PrEuTiO4 (space group P2_1) by r2SCAN+U => unit cell volume (Z = 4) 390.9 Å³, volume per atom 13.96 Å³
CsBi2ClF6 (space group P-3m1) by r2SCAN+rVV10 => unit cell volume (10 atoms) 177.0 Å³
TiMg (space group Pm-3m) by PET-OMat-S (machine-learned potential) => unit cell volume (2 atoms) 37.67 Å³, volume per atom 18.83 Å³
HfZr2GeSe8 (space group Pmm2) by MACE-MPA-0 (machine-learned potential) => unit cell volume (Z = 1) 363.9 Å³